DFT results

GaAlSe₃ (R3c); GGA-PBEsol; lowest optical phonon at the zone centre (negative if imaginary) 79.86 cm⁻¹; mean linear thermal expansion coefficient at 300 K 11.36 10⁻⁶/K; mean Grüneisen parameter at 300 K 1.412; heat capacity at constant pressure at 300 K 118.90 J/(mol K); entropy at 298.15 K 168.95 J/(mol K)
Ga₃BP₄ (P4̄m2); GGA-PBEsol; lowest optical phonon at the zone centre (negative if imaginary) 89.40 cm⁻¹; mean linear thermal expansion coefficient at 300 K 4.833 10⁻⁶/K; mean Grüneisen parameter at 300 K 0.738; heat capacity at constant pressure at 300 K 166.24 J/(mol K); entropy at 298.15 K 180.56 J/(mol K)
AgAu₂In (P4/mmm); GGA-PBEsol; lowest optical phonon at the zone centre (negative if imaginary) 31.59 cm⁻¹; mean linear thermal expansion coefficient at 300 K 23.28 10⁻⁶/K; mean Grüneisen parameter at 300 K 3.774; heat capacity at constant pressure at 300 K 106.60 J/(mol K); entropy at 298.15 K 199.68 J/(mol K)
AuPd (Pmmn); PET-OMAD-S (machine-learned potential); lowest optical phonon at the zone centre (negative if imaginary) 78.29 cm⁻¹; mean linear thermal expansion coefficient at 300 K 11.74 10⁻⁶/K; mean Grüneisen parameter at 300 K 2.476; heat capacity at constant pressure at 300 K 49.56 J/(mol K); entropy at 298.15 K 79.76 J/(mol K)
CdPbTe₂ (R3̄m); GGA-PBEsol; lowest optical phonon at the zone centre (negative if imaginary) 56.32 cm⁻¹; mean linear thermal expansion coefficient at 300 K 19.77 10⁻⁶/K; mean Grüneisen parameter at 300 K 2.194; heat capacity at constant pressure at 300 K 102.44 J/(mol K); entropy at 298.15 K 210.48 J/(mol K)
CuInSn (F-43m); r²SCAN; lowest optical phonon at the zone centre (negative if imaginary) 119.2 cm⁻¹; mean linear thermal expansion coefficient at 300 K 17.88 10⁻⁶/K; mean Grüneisen parameter at 300 K 2.064; heat capacity at constant pressure at 300 K 75.96 J/(mol K); entropy at 298.15 K 127.74 J/(mol K)
InAl₅As₆ (C222); r²SCAN; lowest optical phonon at the zone centre (negative if imaginary) 73.16 cm⁻¹; mean linear thermal expansion coefficient at 300 K 4.578 10⁻⁶/K; mean Grüneisen parameter at 300 K 0.644; heat capacity at constant pressure at 300 K 268.0 J/(mol K); entropy at 298.15 K 339.6 J/(mol K)
La₃AlO (Pm3̄m); r²SCAN; lowest optical phonon at the zone centre (negative if imaginary) 90.89 cm⁻¹; mean linear thermal expansion coefficient at 300 K 10.11 10⁻⁶/K; mean Grüneisen parameter at 300 K 1.384; heat capacity at constant pressure at 300 K 120.70 J/(mol K); entropy at 298.15 K 188.45 J/(mol K)
MgGeP₂O₈ (C2/m); GGA-PBEsol; lowest optical phonon at the zone centre (negative if imaginary) 151.4 cm⁻¹; mean electronic relative permittivity 3.092; mean linear thermal expansion coefficient at 300 K 11.22 10⁻⁶/K; mean Grüneisen parameter at 300 K 1.056; heat capacity at constant pressure at 300 K 195.4 J/(mol K); entropy at 298.15 K 167.3 J/(mol K)
MgNi2Al (P4/mmm); PET-OMAD-S (machine-learned potential); lowest optical phonon at the zone centre (negative if imaginary) 99.65 cm⁻¹; mean linear thermal expansion coefficient at 300 K 14.06 10⁻⁶/K; mean Grüneisen parameter at 300 K 1.790; heat capacity at constant pressure at 300 K 91.72 J/(mol K); entropy at 298.15 K 106.52 J/(mol K)
ordered Cd₀.₅Zn₀.₅O (P4̄m2); PET-OMAD-S (machine-learned potential); lowest optical phonon at the zone centre (negative if imaginary) 93.87 cm⁻¹; mean linear thermal expansion coefficient at 300 K 2.956 10⁻⁶/K; mean Grüneisen parameter at 300 K 0.429; heat capacity at constant pressure at 300 K 41.74 J/(mol K); entropy at 298.15 K 52.62 J/(mol K)
PtPdSi (F4̄3m); r²SCAN; lowest optical phonon at the zone centre (negative if imaginary) 178.8 cm⁻¹; mean linear thermal expansion coefficient at 300 K 8.833 10⁻⁶/K; mean Grüneisen parameter at 300 K 2.146; heat capacity at constant pressure at 300 K 70.59 J/(mol K); entropy at 298.15 K 94.62 J/(mol K)
hafnia (HfO2) (P4₂/nmc); r²SCAN; lowest optical phonon at the zone centre (negative if imaginary) 69.00 cm⁻¹; mean linear thermal expansion coefficient at 300 K 10.05 10⁻⁶/K; thermal expansion coefficient across the c axis at 300 K 8.413 10⁻⁶/K; thermal expansion coefficient along the c axis at 300 K 13.31 10⁻⁶/K; mean Grüneisen parameter at 300 K 2.090; heat capacity at constant pressure at 300 K 57.48 J/(mol K); vs observed: HfO2 (monoclinic, P21/c): linear thermal expansion coefficient = 5.8 10⁻⁶/K (ceramic, mean up to the upper temperature), linear thermal expansion coefficient = 6.1 10⁻⁶/K, linear thermal expansion coefficient = 6.5 10⁻⁶/K (273 to 673 K); HfO2 (phase not stated): heat capacity = 60.3 J/(mol K) (298 K)
ordered GaP₀.₅As₀.₂₅Sb₀.₂₅ (P4̄2m); GGA-PBEsol; lowest optical phonon at the zone centre (negative if imaginary) 69.95 cm⁻¹; mean linear thermal expansion coefficient at 300 K 5.524 10⁻⁶/K; mean Grüneisen parameter at 300 K 0.697; heat capacity at constant pressure at 300 K 45.78 J/(mol K); entropy at 298.15 K 62.92 J/(mol K)
ordered Cd₀.₅Zn₀.₅Se₀.₅Te₀.₅ (R3m); PET-OMAD-S (machine-learned potential); lowest optical phonon at the zone centre (negative if imaginary) 36.08 cm⁻¹; mean linear thermal expansion coefficient at 300 K 7.170 10⁻⁶/K; mean Grüneisen parameter at 300 K 0.747; heat capacity at constant pressure at 300 K 48.32 J/(mol K); entropy at 298.15 K 83.74 J/(mol K)
Ga₃PAs₂ (Imm2); r²SCAN; lowest optical phonon at the zone centre (negative if imaginary) 80.45 cm⁻¹; mean linear thermal expansion coefficient at 300 K 5.817 10⁻⁶/K; mean Grüneisen parameter at 300 K 0.787; heat capacity at constant pressure at 300 K 136.80 J/(mol K); entropy at 298.15 K 179.16 J/(mol K)
MgCd₂Se₃ (P3̄m1); PET-OMAD-S (machine-learned potential); lowest optical phonon at the zone centre (negative if imaginary) 52.38 cm⁻¹; mean linear thermal expansion coefficient at 300 K 21.32 10⁻⁶/K; thermal expansion coefficient across the c axis at 300 K 18.18 10⁻⁶/K; thermal expansion coefficient along the c axis at 300 K 27.57 10⁻⁶/K; mean Grüneisen parameter at 300 K 2.308; heat capacity at constant pressure at 300 K 151.62 J/(mol K)
CuGaSTe (I2₁2₁2₁); GGA-PBEsol; lowest optical phonon at the zone centre (negative if imaginary) 55.39 cm⁻¹; mean linear thermal expansion coefficient at 300 K 7.830 10⁻⁶/K; mean Grüneisen parameter at 300 K 0.921; heat capacity at constant pressure at 300 K 94.04 J/(mol K); entropy at 298.15 K 142.48 J/(mol K)
C15 NbCr₂ (Fd3̄m); r²SCAN; lowest optical phonon at the zone centre (negative if imaginary) 195.6 cm⁻¹; mean linear thermal expansion coefficient at 300 K 5.638 10⁻⁶/K; mean Grüneisen parameter at 300 K 1.468; heat capacity at constant pressure at 300 K 70.77 J/(mol K); entropy at 298.15 K 82.62 J/(mol K); vs observed: heat capacity = 17.464 cal/(mol K) (298 K), standard entropy = 83.7 J/(mol K) (cubic, 298 K)
orthorhombic lead(II) bromide (PbBr2); r²SCAN; lowest optical phonon at the zone centre (negative if imaginary) 16.94 cm⁻¹; mean linear thermal expansion coefficient at 300 K 30.92 10⁻⁶/K; mean Grüneisen parameter at 300 K 1.341; heat capacity at constant pressure at 300 K 76.56 J/(mol K); entropy at 298.15 K 159.27 J/(mol K); vs observed: heat capacity = 80.12 J/(mol K) (298 K), standard entropy = 161.5 J/(mol K) (orthorhombic, 298 K)
ordered Ge₀.₇₅Si₀.₂₅O₂ (Pmmm); r²SCAN; lowest optical phonon at the zone centre (negative if imaginary) 127.3 cm⁻¹; mean linear thermal expansion coefficient at 300 K 4.574 10⁻⁶/K; mean Grüneisen parameter at 300 K 1.197; heat capacity at constant pressure at 300 K 48.66 J/(mol K); entropy at 298.15 K 36.24 J/(mol K)
ordered Cd₀.₅Hg₀.₂₅Zn₀.₂₅Te (P4̄m2); PET-OMAD-S (machine-learned potential); lowest optical phonon at the zone centre (negative if imaginary) 22.54 cm⁻¹; mean linear thermal expansion coefficient at 300 K 5.019 10⁻⁶/K; mean Grüneisen parameter at 300 K 0.514; heat capacity at constant pressure at 300 K 48.76 J/(mol K); entropy at 298.15 K 95.22 J/(mol K)
InAl₂P₂Sb (Imm2); r²SCAN; lowest optical phonon at the zone centre (negative if imaginary) 68.36 cm⁻¹; mean linear thermal expansion coefficient at 300 K 4.346 10⁻⁶/K; mean Grüneisen parameter at 300 K 0.619; heat capacity at constant pressure at 300 K 132.30 J/(mol K); entropy at 298.15 K 168.48 J/(mol K)
ordered TaW₀.₅Mo₀.₅ (F4̄3m); GGA-PBEsol; lowest optical phonon at the zone centre (negative if imaginary) 162.1 cm⁻¹; mean linear thermal expansion coefficient at 300 K 5.487 10⁻⁶/K; mean Grüneisen parameter at 300 K 1.722; heat capacity at constant pressure at 300 K 48.74 J/(mol K); entropy at 298.15 K 67.24 J/(mol K)
ordered NiGa₀.₅Al₀.₅ (P4/mmm); GGA-PBEsol; lowest optical phonon at the zone centre (negative if imaginary) 156.7 cm⁻¹; mean linear thermal expansion coefficient at 300 K 13.54 10⁻⁶/K; mean Grüneisen parameter at 300 K 2.177; heat capacity at constant pressure at 300 K 47.68 J/(mol K); entropy at 298.15 K 59.64 J/(mol K)
TaAl (Cmmm); GGA-PBEsol; lowest optical phonon at the zone centre (negative if imaginary) 173.7 cm⁻¹; mean linear thermal expansion coefficient at 300 K 7.313 10⁻⁶/K; mean Grüneisen parameter at 300 K 1.564; heat capacity at constant pressure at 300 K 46.44 J/(mol K); entropy at 298.15 K 58.42 J/(mol K); vs observed: TaAl (phase not stated): linear thermal expansion coefficient = 11.43 10⁻⁶/K
AlB5N6 (R3); GGA-PBEsol; lowest optical phonon at the zone centre (negative if imaginary) 352.4 cm⁻¹; mean linear thermal expansion coefficient at 300 K 2.143 10⁻⁶/K; mean Grüneisen parameter at 300 K 0.854; heat capacity at constant pressure at 300 K 120.1 J/(mol K); entropy at 298.15 K 57.12 J/(mol K)
HfNH (F4̄3m); GGA-PBEsol; lowest optical phonon at the zone centre (negative if imaginary) 392.8 cm⁻¹; mean linear thermal expansion coefficient at 300 K 5.452 10⁻⁶/K; mean Grüneisen parameter at 300 K 1.531; heat capacity at constant pressure at 300 K 42.33 J/(mol K); entropy at 298.15 K 45.81 J/(mol K)
AuBi (Cmcm); GGA-PBEsol; lowest optical phonon at the zone centre (negative if imaginary) 47.17 cm⁻¹; mean linear thermal expansion coefficient at 300 K 9.684 10⁻⁶/K; mean Grüneisen parameter at 300 K 0.834; heat capacity at constant pressure at 300 K 50.18 J/(mol K); entropy at 298.15 K 107.10 J/(mol K)
ordered In₀.₄Ga₀.₂Al₀.₄As (I4̄m2); GGA-PBEsol; lowest optical phonon at the zone centre (negative if imaginary) 43.39 cm⁻¹; mean linear thermal expansion coefficient at 300 K 4.026 10⁻⁶/K; mean Grüneisen parameter at 300 K 0.506; heat capacity at constant pressure at 300 K 46.16 J/(mol K); entropy at 298.15 K 68.30 J/(mol K)
LaInTe₂ (Amm2); PET-OMAD-S (machine-learned potential); lowest optical phonon at the zone centre (negative if imaginary) 35.98 cm⁻¹; mean linear thermal expansion coefficient at 300 K 11.09 10⁻⁶/K; mean Grüneisen parameter at 300 K 1.154; heat capacity at constant pressure at 300 K 99.28 J/(mol K); entropy at 298.15 K 193.24 J/(mol K)
TaPt (Pmma); PET-OMAD-S (machine-learned potential); lowest optical phonon at the zone centre (negative if imaginary) 72.04 cm⁻¹; mean linear thermal expansion coefficient at 300 K 7.582 10⁻⁶/K; mean Grüneisen parameter at 300 K 2.290; heat capacity at constant pressure at 300 K 48.94 J/(mol K); entropy at 298.15 K 75.88 J/(mol K)